Calculated properties

Formula & Symmetry & Theory & Number of electrons per f.u. not assigned to any atom \\
\hline
rhombohedral Ca₃SF₃ & R3̄, No. 148 & r²SCAN & 0.48 \\
cubic Ba₆Mg₂₃ & Fm3̄m, No. 225 & r²SCAN & 2.41 \\
orthorhombic Ba₄Rh & Cmmm, No. 65 & r²SCAN+rVV10 & 0.23 \\
tetragonal Ti₈FeAu₃ & P4/mmm, No. 123 & r²SCAN & 0.63 \\
tetragonal CaLa₂YRh & P4/mmm, No. 123 & r²SCAN & 0.09 \\
orthorhombic Ba₁₂MgZn₅ & Immm, No. 71 & r²SCAN & 0.73 \\
Y3Fe6Al2 & Im-3m & r²SCAN & 0.28 \\
cubic Tb₃Ni₆Ga₂ & Im3̄m, No. 229 & r²SCAN & 0.05 \\
tetragonal MgZr₄ & I4/m, No. 87 & r²SCAN & 0.06 \\
Sr5P3 & P63/mcm & r²SCAN+rVV10 & 0.39 \\
Ca4Rh & I41/amd & r²SCAN & 0.43 \\
monoclinic La₂OBr₃ & C2/m, No. 12 & r²SCAN+rVV10 & 0.10 \\
Mg14NbSb & P-6m2 & r²SCAN & 0.32 \\
tetragonal La₅Sc₄Sn₄ & I4/m, No. 87 & r²SCAN & 0.69 \\
tetragonal CaLaP & I4/mmm, No. 139 & r²SCAN+rVV10 & 0.26 \\